Calculated properties

| Compound | Theory | Remark | Result | observed |
|---|---|---|---|---|
| VSe2/1L SnSe junction | r²SCAN+rVV10 with HSE06 band edges | this method failed a lab check: a barrier's change between two contacts, against spectra | Schottky barrier height for electrons 1.42 eV; Schottky barrier height for holes 0.121 eV | - |
| β-Ga2O3(100)/VIr interface | r²SCAN with HSE06 band edges | this method failed its lab check | Schottky barrier height for electrons 0.39 eV; Schottky barrier height for holes 3.80 eV | - |
| 6H-SiC(000-1)/TiGa3 interface | r²SCAN with HSE06 band edges | this method failed its lab check | Schottky barrier height for electrons 1.02 eV; Schottky barrier height for holes 1.89 eV | - |
| 4H-SiC channel with an a-GaYO3 dielectric | r²SCAN with hybrid band edges | a learned potential made the glass; this method failed a lab check: barrier for electrons | CBO (GaYO3 relative to 4H-SiC) -0.238 eV | - |
| Ti(0001)/1L α-In2Se3 (octahedral In down) junction | r²SCAN+rVV10 with HSE06 band edges | the sheet didn't stay whole; this method failed a lab check: a barrier's change between two contacts, against spectra | Schottky barrier height for electrons 0.597 eV; Schottky barrier height for holes 0.941 eV | - |
| hexagonal Hf5Si3(0001)/InSe(0001) [P63/mmc] | r²SCAN+rVV10 with HSE06 band edges | this method failed a lab check: a barrier's change between two metals on one substrate | Schottky barrier height for electrons 0.67 eV; Schottky barrier height for holes 0.45 eV | - |
| bcc Cr(110)/monoclinic As2S3(010) | r²SCAN+rVV10 with HSE06 band edges | this method failed a lab check: a barrier's change between two metals on one substrate | Schottky barrier height for electrons 2.36 eV; Schottky barrier height for holes 0.34 eV | - |
| Si(110)/PdSi interface, with interfacial As | r²SCAN with HSE06 band edges | this method failed its lab check | Schottky barrier height for electrons 0.48 eV; Schottky barrier height for holes 0.64 eV | - |
| Sc(0001)/1L HfSe2 junction | r²SCAN+rVV10 with HSE06 band edges | the sheet didn't stay whole; this method failed a lab check: a barrier's change between two contacts, against spectra | Schottky barrier height for electrons 0.150 eV; Schottky barrier height for holes 0.986 eV | - |
| cubic TiC(100)/tetragonal Ag2BaGeS4(001) | r²SCAN+rVV10 with HSE06 band edges | this method failed a lab check: a barrier's change between two metals on one substrate | Schottky barrier height for electrons 1.08 eV; Schottky barrier height for holes 0.549 eV | - |
| Pb(001) deposited on LiNbO3(11−20) | r²SCAN+rVV10 with HSE06 band edges | - | Schottky barrier height for electrons 0.677 eV | - |
| Pnma Ni2Si(001) on P2/c ScNbO4(110) | r²SCAN+rVV10 with HSE06 band edges | this method failed a lab check: a barrier's change between two metals on one substrate | Schottky barrier height for electrons 1.25 eV; Schottky barrier height for holes 3.89 eV | - |
| Cu3Au(111)/1L ZrSe3 junction | r²SCAN+rVV10 with HSE06 band edges | the sheet didn't stay whole; this method failed a lab check: a barrier's change between two contacts, against spectra | Schottky barrier height for electrons 0.218 eV; Schottky barrier height for holes 1.005 eV | - |
| cubic ZrIr3(100)/half-Heusler YNiSb(100) | r²SCAN+rVV10 with HSE06 band edges | this method failed a lab check: a barrier's change between two metals on one substrate | Schottky barrier height for electrons 0.332 eV; Schottky barrier height for holes 0.0683 eV | - |
| Cu(001) deposited on K-terminated KMgF3(001) | r²SCAN+rVV10 with HSE06 band edges | - | Schottky barrier height for electrons 5.53 eV | - |
| In(101) on Ca-ended CaZrO3(010) (orthorhombic perovskite structure) | r²SCAN+rVV10 with HSE06 band edges | - | Schottky barrier height for electrons 1.63 eV | - |
| NiAl(110) deposited on Ca-terminated CaSnO3(010) | r²SCAN+rVV10 with HSE06 band edges | - | Schottky barrier height for electrons 0.24 eV | - |
| Ni(111) on ZnO(10−10) (wurtzite structure) | r²SCAN+rVV10 with HSE06 band edges | - | Schottky barrier height for electrons 0.35 eV | Ni on ZnO: Schottky barrier for electrons 0.613 eV (MBE film on sapphire, I-V) |
| β-Ga2O3(010)/Ti2Pd interface | r²SCAN with HSE06 band edges | this method failed its lab check | Schottky barrier height for electrons 0.15 eV; Schottky barrier height for holes 4.03 eV | - |
| 4H-SiC channel with an a-La0.7Ta0.3O1.8 dielectric | r²SCAN with hybrid band edges | a learned potential made the glass; this method failed a lab check: barrier for electrons | CBO (La0.7Ta0.3O1.8 relative to 4H-SiC) 0.429 eV | - |
| tetragonal Mo3B2(201)/cubic CdSe(110) | r²SCAN+rVV10 with HSE06 band edges | this method failed a lab check: a barrier's change between two metals on one substrate | Schottky barrier height for electrons -0.342 eV; Schottky barrier height for holes 1.73 eV | - |
| hexagonal Ti2AlC(0001)/orthorhombic LaFeO3(110) | r²SCAN+rVV10 with HSE06 band edges | this method failed a lab check: a barrier's change between two metals on one substrate | Schottky barrier height for electrons 1.24 eV; Schottky barrier height for holes 2.41 eV | - |
| 3C-SiC(110)/VRh3 interface | r²SCAN with HSE06 band edges | this method failed its lab check | Schottky barrier height for electrons 0.45 eV; Schottky barrier height for holes 1.77 eV | - |
| tetragonal Nb3Si(100)/tetragonal WO3(001) | r²SCAN+rVV10 with HSE06 band edges | this method failed a lab check: a barrier's change between two metals on one substrate | Schottky barrier height for electrons -0.88 eV; Schottky barrier height for holes 2.55 eV | - |